compound  space group  functional  result
SnAl2S  I-42d  DFT (PBEsol)  unit cell volume (16 atoms) 392.5 Å³; volume per atom 24.53 Å³
SnZnN2  R3m  DFT (PBE)  unit cell volume (hexagonal axes) 171.7 Å³; number of atoms in the cell 12; volume per atom 14.30 Å³
Zn3Rb2GeAs4  C222  r2SCAN+rVV10  unit cell volume (Z = 2) 484.8 Å³
Mg3Zn2S3Se2  R3m  DFT-LDA  unit cell volume (hexagonal axes) 666.2 Å³; number of atoms in the cell 30
Cd3S2Se  P-4m2  PET-OMat-S+D3(BJ) (machine-learned potential)  unit cell volume (12 atoms) 315.8 Å³
Mn3W3B  Fd-3m  DFT (PBE)  unit cell volume (Z = 16) 1410 Å³
SnInPd  Ima2  r2SCAN meta-GGA  unit cell volume (12 atoms) 246.3 Å³
InHgBr  F-43m  r2SCAN meta-GGA  unit cell volume (Z = 4) 422.9 Å³